Calculated properties

Q: What does r2SCAN+rVV10 give for C5H6AgNO3 (P21/c)?
A: The electric field gradient (EFG) V_zz at silver nuclei is -12.4 ×10²¹ V/m², the EFG asymmetry parameter η at the Ag site is 0.82, the electric field gradient (EFG) V_zz at nitrogen nuclei is -7.22 ×10²¹ V/m², the EFG asymmetry parameter η at the N site is 0.27, the magnitude of the N quadrupole coupling constant is 3.57 MHz and the highest zero-field quadrupole resonance frequency of the N nuclei is 2.92 MHz.

Task: estimate the r2SCAN result for intermetallic Ba8CaAu4 (C2/m).
Answer: shear modulus 6.4 GPa, tensile modulus 16.8 GPa, transverse contraction ratio 0.30, mass density 5.01 g/cm3, hydrostatic bulk modulus 14.2 GPa and universal anisotropic index 0.40

Q: What does r2SCAN+rVV10 give for the manganese platinum sulfide MnPtS4 (C2/m)?
A: The shear modulus is 26.8 GPa, the tensile modulus is 66.1 GPa, the transverse contraction ratio is 0.23, the mass density is 5.56 g/cm3, the hydrostatic bulk modulus is 26.4 GPa and the universal anisotropic index is 5.5.

Task: estimate the HSE06 result for the point defect Bi_Si in N57.14Si42.86 glass (remark: this method failed its lab check in oxides; a learned potential made the glass).
Answer: standard deviation of the thermodynamic transition level ε(+1/0) with respect to the VBM, over sites 0.60 eV, standard deviation of the thermodynamic transition level ε(0/-1) with respect to the VBM, over sites 0.42 eV and standard deviation of the thermodynamic transition level ε(+1/-1) with respect to the VBM, over sites 0.50 eV